Simulation summary

V3WIr6 (P2_1/m) by DFT (r2SCAN) → energy above the convex hull 43 meV atom⁻¹, cohesive energy (E_coh) 6.95 eV per atom, DOS at the Fermi level 0.62 per eV per atom, bare Sommerfeld coefficient 14.5 mJ/(mol K²), density 17.65 g cm⁻³, formation enthalpy with spin-orbit coupling -0.481 eV per atom
Sr6In5Ga (Cmmm) by DFT (r2SCAN) → energy above the convex hull 43 meV atom⁻¹, cohesive energy (E_coh) 2.64 eV per atom, DOS at the Fermi level 0.51 per eV per atom, bare Sommerfeld coefficient 14.5 mJ/(mol K²), density 4.95 g cm⁻³